With DFT (r2SCAN), we obtain for Fe2 S4 V1 in P-1 a mean Bader basin volume (Fe) of 10.0 Å³, a mean Bader basin volume (V) of 9.7 Å³ and a mean Bader basin volume (S) of 21.6 Å³.
Calculations on LiSr2InBr6 in R3 with r2SCAN+rVV10 yield a mean Bader basin volume (Li) of 4.1 Å³, a mean Bader basin volume (Sr) of 19.8 Å³, a mean Bader basin volume (In) of 31.3 Å³ and a mean Bader basin volume (Br) of 43.1 Å³.
With r2SCAN+rVV10, we obtain for Ac1 Cl8 K1 Pb2 in Pmmm a mean Bader basin volume (K) of 19.7 Å³, a mean Bader basin volume (Pb) of 24.0 Å³, a mean Bader basin volume (Ac) of 23.8 Å³ and a mean Bader basin volume (Cl) of 30.9 Å³.
Calculations on Dy3 Tl5 in Cmcm with DFT (r2SCAN) yield a mean Bader basin volume (Dy) of 19.4 Å³ and a mean Bader basin volume (Tl) of 30.6 Å³.
Calculations on C₁₄H₁₈Cl₄MoN₂ in C2/m with r2SCAN+rVV10 yield a mean Bader basin volume (N) of 12.1 Å³, a mean Bader basin volume (H) of 6.1 Å³, a mean Bader basin volume (Mo) of 11.9 Å³, a mean Bader basin volume (C) of 10.1 Å³ and a mean Bader basin volume (Cl) of 30.2 Å³.
With DFT (r2SCAN), we obtain for Ba1 Sn1 Zn1 in P-6m2 a mean Bader basin volume (Ba) of 30.5 Å³, a mean Bader basin volume (Zn) of 24.9 Å³ and a mean Bader basin volume (Sn) of 39.7 Å³.
Calculations on C3 Ga3 Mn4 Ti2 in C2/c with DFT (r2SCAN) yield a mean Bader basin volume (Ti) of 9.4 Å³, a mean Bader basin volume (Mn) of 10.2 Å³, a mean Bader basin volume (Ga) of 17.6 Å³ and a mean Bader basin volume (C) of 10.6 Å³.
Calculations on HgGa2Se2 in R-3m with r2SCAN+rVV10 yield a mean Bader basin volume (Hg) of 37.3 Å³, a mean Bader basin volume (Ga) of 17.1 Å³ and a mean Bader basin volume (Se) of 30.2 Å³.
Calculations on F6 Fr2 In1 Sc1 in Fm-3m with DFT (r2SCAN) yield a mean Bader basin volume (Fr) of 38.6 Å³, a mean Bader basin volume (Sc) of 8.1 Å³, a mean Bader basin volume (In) of 25.6 Å³ and a mean Bader basin volume (F) of 16.1 Å³.
Calculations on Rh6 Y5 Zn1 in Immm with DFT (r2SCAN) yield a mean Bader basin volume (Y) of 14.0 Å³, a mean Bader basin volume (Rh) of 23.4 Å³ and a mean Bader basin volume (Zn) of 14.9 Å³.
Calculations on Ba2 Se4 Si1 in P2₁/m with r2SCAN+rVV10 yield a mean Bader basin volume (Ba) of 27.6 Å³, a mean Bader basin volume (Si) of 7.9 Å³ and a mean Bader basin volume (Se) of 36.7 Å³.
With r2SCAN+U, we obtain for CaPuBr6 in R-3 a mean Bader basin volume (Ca) of 14.2 Å³, a mean Bader basin volume (Pu) of 19.3 Å³ and a mean Bader basin volume (Br) of 39.8 Å³.
With DFT (r2SCAN), we obtain for Cu2 Ge2 Ni3 in R-3m a mean Bader basin volume (Ni) of 11.1 Å³, a mean Bader basin volume (Cu) of 11.9 Å³ and a mean Bader basin volume (Ge) of 13.8 Å³.
With r2SCAN+U, we obtain for Co1 O4 Pd1 Rb2 in Amm2 a mean Bader basin volume (Rb) of 27.3 Å³, a mean Bader basin volume (Co) of 13.1 Å³, a mean Bader basin volume (Pd) of 22.6 Å³ and a mean Bader basin volume (O) of 16.3 Å³.
Calculations on Cu3Mn(PO4)4 in Pm with r2SCAN+U yield a mean Bader basin volume (Cu) of 10.1 Å³, a mean Bader basin volume (Mn) of 8.5 Å³, a mean Bader basin volume (P) of 2.8 Å³ and a mean Bader basin volume (O) of 14.9 Å³.
Calculations on Au7 Ge4 Sr3 in Imm2 with DFT (r2SCAN) yield a mean Bader basin volume (Sr) of 17.7 Å³, a mean Bader basin volume (Au) of 23.8 Å³ and a mean Bader basin volume (Ge) of 19.5 Å³.
With DFT (r2SCAN), we obtain for B6 Nb2 Ti1 V2 in Cmmm a mean Bader basin volume (Ti) of 8.2 Å³, a mean Bader basin volume (Nb) of 12.5 Å³, a mean Bader basin volume (V) of 9.6 Å³ and a mean Bader basin volume (B) of 9.2 Å³.
With DFT (r2SCAN), we obtain for Ca4 N4 Np1 in C2/m a mean Bader basin volume (Ca) of 14.4 Å³, a mean Bader basin volume (Np) of 15.9 Å³ and a mean Bader basin volume (N) of 17.0 Å³.
Calculations on Cu1 K1 O8 S2 in P-1 with DFT (r2SCAN) yield a mean Bader basin volume (K) of 20.1 Å³, a mean Bader basin volume (Cu) of 9.4 Å³, a mean Bader basin volume (S) of 3.6 Å³ and a mean Bader basin volume (O) of 15.5 Å³.
With DFT (r2SCAN), we obtain for F4 Pd1 Rb1 in C2/c a mean Bader basin volume (Rb) of 25.7 Å³, a mean Bader basin volume (Pd) of 12.4 Å³ and a mean Bader basin volume (F) of 14.4 Å³.
With DFT (r2SCAN), we obtain for Hf3Ni2IrGa3 in P-62m a mean Bader basin volume (Hf) of 13.7 Å³, a mean Bader basin volume (Ni) of 17.2 Å³, a mean Bader basin volume (Ir) of 21.3 Å³ and a mean Bader basin volume (Ga) of 15.1 Å³.
Calculations on Mg2PtIn in P4/mmm with DFT (r2SCAN) yield a mean Bader basin volume (Mg) of 6.1 Å³, a mean Bader basin volume (Pt) of 30.8 Å³ and a mean Bader basin volume (In) of 32.5 Å³.
Calculations on Hg3 Se2 Tl1 in C2/m with r2SCAN+rVV10 yield a mean Bader basin volume (Tl) of 28.9 Å³, a mean Bader basin volume (Hg) of 26.5 Å³ and a mean Bader basin volume (Se) of 28.4 Å³.
With r2SCAN+rVV10, we obtain for K2 Se4 Sr1 Th1 in P2/m a mean Bader basin volume (K) of 21.9 Å³, a mean Bader basin volume (Sr) of 19.4 Å³, a mean Bader basin volume (Th) of 22.5 Å³ and a mean Bader basin volume (Se) of 41.8 Å³.
Calculations on Cu1 La1 N4 Zr2 in Cmcm with DFT (r2SCAN) yield a mean Bader basin volume (La) of 18.0 Å³, a mean Bader basin volume (Cu) of 10.0 Å³, a mean Bader basin volume (Zr) of 11.0 Å³ and a mean Bader basin volume (N) of 13.3 Å³.
With DFT (r2SCAN), we obtain for Co3 Hf2 Sc1 in P-3m1 a mean Bader basin volume (Sc) of 10.3 Å³, a mean Bader basin volume (Hf) of 14.4 Å³ and a mean Bader basin volume (Co) of 18.4 Å³.
With DFT (r2SCAN), we obtain for Ga1 La1 Ni1 Rh1 Sn1 in P4/nmm a mean Bader basin volume (La) of 22.1 Å³, a mean Bader basin volume (Ni) of 16.3 Å³, a mean Bader basin volume (Rh) of 22.6 Å³, a mean Bader basin volume (Ga) of 15.4 Å³ and a mean Bader basin volume (Sn) of 22.6 Å³.
With DFT (r2SCAN), we obtain for Au2 Cu5 Ge1 in I4/mmm a mean Bader basin volume (Cu) of 11.3 Å³, a mean Bader basin volume (Au) of 18.2 Å³ and a mean Bader basin volume (Ge) of 14.8 Å³.
Calculations on Nb2Ni9Au in P4/mmm with DFT (r2SCAN) yield a mean Bader basin volume (Nb) of 12.1 Å³, a mean Bader basin volume (Ni) of 11.5 Å³ and a mean Bader basin volume (Au) of 17.1 Å³.
With r2SCAN+rVV10, we obtain for CaAg2GeBr6 in C2/c a mean Bader basin volume (Ag) of 22.2 Å³, a mean Bader basin volume (Ca) of 13.9 Å³, a mean Bader basin volume (Ge) of 18.1 Å³ and a mean Bader basin volume (Br) of 35.7 Å³.
With r2SCAN+rVV10, we obtain for Bi2 Mg1 in Cmcm a mean Bader basin volume (Mg) of 7.7 Å³ and a mean Bader basin volume (Bi) of 38.1 Å³.
With DFT (r2SCAN), we obtain for Ge1 Ru1 Te1 in P2₁/c a mean Bader basin volume (Ge) of 16.8 Å³, a mean Bader basin volume (Ru) of 17.3 Å³ and a mean Bader basin volume (Te) of 24.1 Å³.